First-principles data

crystal  space group  method  result
SrCa2Br6  P321  r2SCAN+rVV10  volume of the unit cell 902.3 Å³; number of atoms in the cell 27
β-silver monoiodide  P6<sub>3</sub>mc, #186  LDA  volume of the unit cell 128.0 Å³; number of formula units Z 2
Au<sub>5</sub>CuSn<sub>6</sub>  P-31m, #162  MACE-MPA-0 (machine-learned potential)  volume of the unit cell (Z = 1) 277.8 Å³; volume per atom 23.15 Å³
Ca<sub>2</sub>Fe<sub>2</sub>TaN<sub>5</sub>  Pnnm, #58  r2SCAN  volume of the unit cell 256.4 Å³; number of atoms in the cell 20
KCl2  I4/mmm  rev-vdW-DF2  volume of the unit cell 370.1 Å³; number of formula units Z 4
YScCu<sub>2</sub>  P4/mmm, #123  r2SCAN  volume of the unit cell (4 atoms) 75.12 Å³; volume per atom 18.78 Å³
tetragonal strontium disilicide  -  PET-MAD-S 1.6 (machine-learned potential)  volume of the unit cell 276.1 Å³; number of atoms in the cell 12
Mn<sub>3</sub>NiZnAl  P3m1, #156  r2SCAN  volume of the unit cell 82.20 Å³; number of atoms in the cell 6; volume per atom 13.70 Å³
BaYCu<sub>2</sub>Pb<sub>2</sub>  P-3m1, #164  vdW-DF-cx  volume of the unit cell 154.0 Å³; number of atoms in the cell 6
Al3GaPAs2Sb  Cm  GFN1-xTB (tight binding)  volume of the unit cell 366.2 Å³; number of formula units Z 2
Ta4VC5  I4/m  r2SCAN  volume of the unit cell (Z = 2) 216.4 Å³; volume per atom 10.82 Å³
Zn<sub>2</sub>GaO<sub>2</sub>N  Cmc2<sub>1</sub>, #36  r2SCAN+rVV10  volume of the unit cell (24 atoms) 277.4 Å³; volume per atom 11.56 Å³
InSiI<sub>5</sub>  P2<sub>1</sub>/m, #11  r2SCAN+rVV10  volume of the unit cell 1189 Å³; number of atoms in the cell 28
Ga<sub>3</sub>AlNAs<sub>3</sub>  Pm, #6  PBEsol  volume of the unit cell 154.3 Å³; number of atoms in the cell 8
Ag<sub>2</sub>S (disilver sulfide)  Cmcm, #63  PBEsol  volume of the unit cell 232.4 Å³; number of atoms in the cell 12; volume per atom 19.37 Å³
Li<sub>7</sub>TaO<sub>6</sub>  R3, #146  r2SCAN  volume of the unit cell (hexagonal axes) 383.9 Å³; number of atoms in the cell 42
HfOS (hafnium oxysulfide)  P2<sub>1</sub>3, #198  PET-OMAD-S (machine-learned potential)  volume of the unit cell 178.6 Å³; number of atoms in the cell 12
AcPuPO2  Cmcm  r2SCAN  volume of the unit cell 387.6 Å³; number of formula units Z 4
LaIn<sub>4</sub>  Imma, #74  r2SCAN  volume of the unit cell (Z = 4) 534.6 Å³
Cd<sub>6</sub>S<sub>2</sub>SeTe<sub>3</sub>  Cm, #8  PBEsol  volume of the unit cell 716.6 Å³; number of formula units Z 2; volume per atom 29.86 Å³
TaN (tantalum(III) nitride)  P-62m, #189  PBEsol  volume of the unit cell (Z = 3) 67.45 Å³
V<sub>2</sub>ZnN  R-3m, #166  PBEsol  volume of the unit cell (hexagonal axes) 136.0 Å³; number of formula units Z 3
TaMo<sub>2</sub>  P4/nmm, #129  PBEsol  volume of the unit cell (Z = 2) 96.26 Å³; volume per atom 16.04 Å³
BaGaGe  P6<sub>3</sub>/mmc, #194  r2SCAN  volume of the unit cell 334.4 Å³; number of formula units Z 4; volume per atom 27.87 Å³
Sr2Rh2Ni  Immm  r2SCAN  volume of the unit cell (10 atoms) 216.2 Å³; volume per atom 21.62 Å³
Ti<sub>2</sub>VSi<sub>2</sub>  P4/mbm, #127  LDA  volume of the unit cell 138.2 Å³; number of formula units Z 2
Ag<sub>5</sub>Zn<sub>2</sub>Fe<sub>3</sub>O<sub>10</sub>  C2/m, #12  r2SCAN  volume of the unit cell (40 atoms) 484.4 Å³
SnSi<sub>2</sub>O<sub>6</sub>  C2, #5  PBEsol  volume of the unit cell (Z = 2) 254.7 Å³
Sc<sub>2</sub>GeSiO<sub>7</sub>  Cm, #8  PET-MAD-S 1.6 (machine-learned potential)  volume of the unit cell 263.4 Å³; number of atoms in the cell 22
InB<sub>5</sub>N<sub>6</sub>  P-6m2, #187  PBE+D3(BJ)  volume of the unit cell (Z = 1) 135.3 Å³
Au2Cu  P63/mmc  PBEsol  volume of the unit cell (6 atoms) 91.97 Å³
HfZrSe4  Pc  PBE  volume of the unit cell 279.7 Å³; number of formula units Z 2